Within r²SCAN+rVV10 with HSE06 band edges, the 1T'-MoTe₂(001)/tetragonal ZrO₂(101) contact (remark: this method failed a lab check: a barrier's change between two metals on one substrate) is found to have an electron barrier of 2.66 eV and a hole barrier of 3.03 eV.
Within r²SCAN+rVV10 with HSE06 band edges, the orthorhombic Nb₂B₃(010)/rhombohedral Ba₂NF(0001) contact (remark: this method failed a lab check: a barrier's change between two metals on one substrate) is found to have an electron barrier of 0.818 eV and a hole barrier of 1.02 eV.
Within r²SCAN+rVV10 with HSE06 band edges, the CsCl-type TmTl(110)/cubic antiperovskite Ca₃PN(110) contact (remark: this method failed a lab check: a barrier's change between two metals on one substrate; 4f levels left out) is found to have an electron barrier of 0.916 eV and a hole barrier of 0.702 eV.
W(110) on Nb2O5(100) (B-type pentoxide structure) was studied in r²SCAN+rVV10 with HSE06 band edges, where its electron barrier equals 0.910 eV.
the orthorhombic RuB₂(100)/rhombohedral KErS₂(0001) contact was studied in r²SCAN+rVV10 with HSE06 band edges (remark: this method failed a lab check: a barrier's change between two metals on one substrate; 4f levels left out), where its electron barrier equals 2.95 eV and its hole barrier equals 0.24 eV.
the interface between Au and ZnTe(110) was studied in r²SCAN with HSE06 band edges (remark: this method failed a lab check: a barrier's change between two contacts on one III–V crystal; this method failed a lab check: a barrier's change between two nitrides or other such compounds on Si or Ge), where its electron barrier equals 1.20 eV and its hole barrier equals 0.758 eV. As measured, Au on ZnTe has a Schottky barrier for holes of 0.65 eV (p-type).
Within r²SCAN+rVV10 with HSE06 band edges, the CaZrO₃(001)–Pb(111) interface is found to have an electron barrier of 1.88 eV.
Pd3B on 4H-SiC(000-1) was studied in r²SCAN with HSE06 band edges (remark: this method failed its lab check), where its electron barrier equals 1.36 eV and its hole barrier equals 1.78 eV.
the diamond-type C(001)–Ir(001) interface was studied in r²SCAN+rVV10 with HSE06 band edges, where its electron barrier equals 4.44 eV.
Within r²SCAN with HSE06 band edges, the interface between TaSn₂ and diamond(100) (remark: this method failed its lab check) is found to have an electron barrier of 4.12 eV and a hole barrier of 1.18 eV.
monolayer TiS₃/Tl(0001) was studied in r²SCAN+rVV10 with HSE06 band edges (remark: this method failed a lab check: a barrier's change between two contacts, against spectra), where its electron barrier equals 0.173 eV and its hole barrier equals 0.942 eV.
Within r²SCAN+rVV10 with HSE06 band edges, the corundum-type Ga₂O₃(112̄0)–Zn(0001) interface is found to have an electron barrier of 0.26 eV.
the L12 HfIr₃(100)/orthorhombic In₄Se₃(100) contact was studied in r²SCAN+rVV10 with HSE06 band edges (remark: this method failed a lab check: a barrier's change between two metals on one substrate), where its electron barrier equals 0.08 eV and its hole barrier equals 0.54 eV.
Within HSE06, C in place of Si at the interface of Y3Si5(0001) on Si(111) (1.3×10¹⁴ per cm²) (remark: another sort of site lies lower; an idealized interface; the same calculation in r2SCAN failed its lab check) is found to have an electron barrier of 0.22 eV and a hole barrier of 0.93 eV.
Ru2B3 on 6H-SiC(000-1) was studied in r²SCAN with HSE06 band edges (remark: this method failed its lab check), where its electron barrier equals 0.85 eV and its hole barrier equals 2.06 eV.